{"formula": "Na4BaCu3F12", "sg": "Im-3", "xc": "DFT (r2SCAN)", "unit cell volume [Å³]": 515.6, "number of atoms in the cell": 40}
{"formula": "hexagonal tin monophosphide (SnP)", "sg": "P-6m2, No. 187", "xc": "DFT-PBEsol", "unit cell volume [Å³]": 42.06, "number of formula units Z": 1}
{"formula": "antiperovskite Mg3NP", "xc": "DFT (r2SCAN)", "unit cell volume (5 atoms) [Å³]": 71.56}
{"formula": "rhombohedral indium fluoride (InF3)", "sg": "R-3c, No. 167", "xc": "PET-OMat-S (machine-learned potential)", "unit cell volume (hexagonal axes, Z = 6) [Å³]": 388.2, "volume per atom [Å³]": 16.18}
{"formula": "monoclinic Gd1 O9 Ta3", "sg": "P21/m, No. 11", "xc": "DFT (r2SCAN)", "unit cell volume (Z = 2) [Å³]": 326.8}
{"formula": "cubic As3 Bi1 Ga4", "sg": "P-43m, No. 215", "xc": "MACE-MPA-0 (machine-learned potential)", "unit cell volume [Å³]": 208.5, "number of atoms in the cell": 8, "volume per atom [Å³]": 26.07}
{"formula": "tetragonal Al1 Mn1 Ni1", "sg": "P4/nmm, No. 129", "xc": "PET-OMat-S (machine-learned potential)", "unit cell volume [Å³]": 69.48, "number of atoms in the cell": 6, "volume per atom [Å³]": 11.58}
{"formula": "orthorhombic germanium selenide", "xc": "BLYP", "remark": "it relaxed far from the starting structure", "unit cell volume [Å³]": 434.5, "number of atoms in the cell": 8}
{"formula": "orthorhombic Ga1 K1 Te2", "sg": "Cccm, No. 66", "xc": "hybrid DFT (HSE06)", "unit cell volume [Å³]": 595.4, "number of atoms in the cell": 16}
{"formula": "spinel LiTi2O4", "sg": "Fd-3m, No. 227", "xc": "GFN1-xTB (tight binding)", "unit cell volume (56 atoms) [Å³]": 449.7}
{"formula": "chalcopyrite Ga2PAs", "sg": "I-42d", "xc": "GFN1-xTB (tight binding)", "unit cell volume [Å³]": 370.7, "number of atoms in the cell": 16, "volume per atom [Å³]": 23.17}
{"formula": "orthorhombic titanium(IV) phosphide (Ti3P4)", "sg": "Pnma, No. 62", "xc": "DFT (r2SCAN)", "unit cell volume [Å³]": 455.2, "number of formula units Z": 4, "volume per atom [Å³]": 16.26}
{"formula": "ZrCo2SiB", "sg": "I4mm", "xc": "DFT (r2SCAN)", "unit cell volume (Z = 2) [Å³]": 117.0}
{"formula": "rhombohedral Al1 O4 Tl1 Zn1", "sg": "R3m, No. 160", "xc": "DFT-PBE", "unit cell volume (hexagonal axes) [Å³]": 256.1, "number of formula units Z": 3}
{"formula": "triclinic Bi3 Sb2 Se2", "sg": "P-1, No. 2", "xc": "DFT (r2SCAN)", "unit cell volume [Å³]": 226.8, "number of atoms in the cell": 7}
{"formula": "rhombohedral Co1 Cu1 Pt2", "sg": "R-3m, No. 166", "xc": "PET-OMat-S (machine-learned potential)", "unit cell volume (hexagonal axes) [Å³]": 165.1, "number of atoms in the cell": 12}
{"formula": "rhombohedral As1 Ga1 In1 N1", "sg": "R3m, No. 160", "xc": "PET-MAD-S 1.6 (machine-learned potential)", "unit cell volume (hexagonal axes, 12 atoms) [Å³]": 227.6}
{"formula": "TiCo2Pt", "sg": "Cmmm", "xc": "DFT (r2SCAN)", "remark": "doubtful", "unit cell volume [Å³]": 103.2, "number of atoms in the cell": 8}
{"formula": "orthorhombic Cu2 S2 Se2 Sn1 Zn1", "sg": "Fmm2, No. 42", "xc": "PET-MAD-S 1.6 (machine-learned potential)", "unit cell volume (Z = 4) [Å³]": 686.7}
{"formula": "trigonal titanium diselenide (TiSe2)", "sg": "P-3m1, No. 164", "xc": "DFT-PBE", "unit cell volume [Å³]": 73.05, "number of atoms in the cell": 3, "volume per atom [Å³]": 24.35}
{"formula": "orthorhombic C8 O4 Te2", "sg": "Pnnm, No. 58", "xc": "rVV10", "unit cell volume (28 atoms) [Å³]": 447.5, "volume per atom [Å³]": 15.98}
{"formula": "rhombohedral Ca1 F1 N1 Sr1", "sg": "R3m, No. 160", "xc": "r²SCAN+rVV10", "unit cell volume (hexagonal axes, Z = 3) [Å³]": 201.6}
{"formula": "tetragonal Al5 Ga3 Sr2", "sg": "P-4m2, No. 115", "xc": "WC", "unit cell volume [Å³]": 213.5, "number of formula units Z": 1, "volume per atom [Å³]": 21.35}
{"formula": "tetragonal O2 Rb5 Rh1 S1", "sg": "P4/mmm, No. 123", "xc": "SevenNet-l3i5+D3(BJ) (machine-learned potential)", "unit cell volume [Å³]": 281.4, "number of formula units Z": 1}